Calculated properties

Task: estimate the HSE06 hybrid DFT result for a complex of oxygen in an interstitial position and nitrogen-site oxygen in β-Si3N4 (P63/m, no. 176) (remark: the host may rearrange around O_N(0)).
Answer: binding energy (positive if they attract) (between neutral defects) 3.84 eV

Q: What does r2SCAN meta-GGA give for a complex of an indium substitutional and a boron substitutional in Ge?
A: The binding energy (positive if they attract) (B_Ge(-1) + In_Ge(-1) → B_Ge–In_Ge(-2)) is -0.13 eV.